At the PET-OMAD-S (machine-learned potential) level, Au2AgIn (space group I-4m2) shows a unit cell volume of 142.7 Å³ and a number of formula units Z of 2. According to DFT-PBE, YLuAl2O6 (space group P-3m1) has a unit cell volume (10 atoms) of 118.1 Å³. According to DFT-PBEsol, Y2Re4SiGeC2 (space group Amm2) has a unit cell volume of 310.5 Å³ and a number of atoms in the cell of 20. At the GAM level, double perovskite Ba2DySbO6 shows a unit cell volume (40 atoms) of 627.5 Å³. At the DFT-r2SCAN level, cadmium(II) telluride shows a unit cell volume (Z = 4) of 281.5 Å³. According to r2SCAN+rVV10, ErAgUS4 (space group Imma) has a unit cell volume of 695.0 Å³ and a number of formula units Z of 4. At the PET-MAD-S 1.6 (machine-learned potential) level, Ti7C3N4 (space group R3m) shows a unit cell volume (hexagonal axes, 42 atoms) of 413.2 Å³. At the r2SCAN+rVV10 level, GeBi2Te4 (space group R-3m) shows a unit cell volume (hexagonal axes, Z = 3) of 683.3 Å³ and a volume per atom of 32.54 Å³. According to CHGNet 0.3.0 (machine-learned potential), Mg5TeSe4 (space group Immm) has a unit cell volume of 440.8 Å³ and a number of formula units Z of 2. According to DFT-r2SCAN, NaZnNb3O9 (space group Cc) has a unit cell volume (Z = 4) of 681.5 Å³. According to DFT-PBEsol, wurtzite boron monoarsenide (space group P63mc) has a unit cell volume of 54.45 Å³, a number of atoms in the cell of 4 and a volume per atom of 13.61 Å³. At the PET-OMAD-S+D3(BJ) (machine-learned potential) level, In5GaSe6 (space group Cm) shows a unit cell volume (Z = 2) of 637.7 Å³ and a volume per atom of 26.57 Å³. At the DFT-r2SCAN level, Ba7Be2O6Te3 (space group R-3m) shows a unit cell volume (hexagonal axes) of 1504 Å³ and a number of atoms in the cell of 54. According to r2SCAN+U, sodium aluminum double tungstate (space group P2/c) has a unit cell volume of 270.0 Å³ and a number of atoms in the cell of 24. According to r2SCAN+rVV10, Na3Au3Bi2 (space group R-3m) has a unit cell volume (hexagonal axes, 24 atoms) of 602.2 Å³ and a volume per atom of 25.09 Å³. At the DFT-PBEsol level, PtPd2Au (space group P4/mmm) shows a unit cell volume of 60.85 Å³ and a number of formula units Z of 1. At the PET-OMat-S (machine-learned potential) level, Au2InGaO4 (space group Pmma) shows a unit cell volume of 223.0 Å³ and a number of formula units Z of 2. At the DFT-HSE06 level, SrLa2O4 (space group Fd-3m) shows a unit cell volume (Z = 8) of 1092 Å³. According to DFT-r2SCAN, La5YGe4 (space group I4/mcm) has a unit cell volume of 2303 Å³ and a number of atoms in the cell of 80. According to PET-OMat-S (machine-learned potential), RuNiAl6 (space group P-6m2) has a unit cell volume of 120.5 Å³ and a number of formula units Z of 1. At the PET-OMat-S (machine-learned potential) level, LaWO4 (space group Cmmm) shows a unit cell volume of 180.1 Å³ and a number of atoms in the cell of 12. According to SCAN+rVV10, I3F (space group Cmc21) has a unit cell volume (Z = 4) of 568.0 Å³. At the DFT-r2SCAN level, Al6CrV4SiO24 (space group P1) shows a unit cell volume of 419.0 Å³ and a number of formula units Z of 1. According to DFT-r2SCAN, Mn2As (space group P4/nmm) has a unit cell volume (Z = 2) of 94.14 Å³.